Calculated properties

compound; symmetry; system; method; result
phenakite-type lithium orthomolybdate; -; -; r2SCAN; bulk modulus 47 GPa
RbAu (110) on a CuInSe2 (110) substrate; -; -; r2SCAN+rVV10; "work of separation 0.762 J/m²; shortest distance across 2.79 Å; interface dipole -2.34 eV"
ScNb3Ru4; Pmmm; -; r2SCAN; "magnetisation 0.047 T; spin polarisation at Fermi level 41 %"
CsEr3Se5; Pnma; -; r2SCAN+rVV10; "electron mass (along b) 0.25 m_e; electron mass (along c) 0.43 m_e; electron mass (along a) 13 m_e"
CoMnTe2; P-4m2; -; r2SCAN+rVV10; "shear modulus 16 GPa; Young's modulus 38 GPa"
Pt6GeSi2; Cmmm; -; SCAN; theoretical band gap 0.00 eV
C13H15NO4Zn; P-1; -; r2SCAN+rVV10 shifted to the HSE06 gap; "onset of direct absorption at 1 per μm 3.12 eV; theoretical onset above band gap 0.00 eV; onset of direct absorption at 10 per μm 3.15 eV; direct absorption at 589 nm 0.00 per μm; efficiency of an ideal solar cell 0.5 μm thick by direct absorption 2.9 %"
MgHg4Te5; I-4m2; hole transport; HSE06 with spin–orbit coupling; "Seebeck coefficient at 300 K (doping 1e+18 per cm³) 428 μV/K; Seebeck coefficient at 300 K (doping 1e+19 per cm³) 245 μV/K; Seebeck coefficient at 300 K (doping 1e+20 per cm³) 91 μV/K; Seebeck coefficient at 300 K (doping 1e+21 per cm³) 25 μV/K"
Cd4As2Br3; Pa-3; -; RPBE; theoretical least direct gap 1.03 eV
RbKMg2Sb2; P4mm; -; r2SCAN+rVV10; formation energy -0.73 eV/atom
Ni2RhZn; I4/mmm; -; r2SCAN; "permittivity at 633 nm (ε1) -13; permittivity at 633 nm (ε2) 32"
YZr3N4; Pm-3m; C_i⁰ defect, supercell size: 32 atoms, reference: pure elements; MACE-MPA-0 (machine-learned potential); formation energy 3.64 eV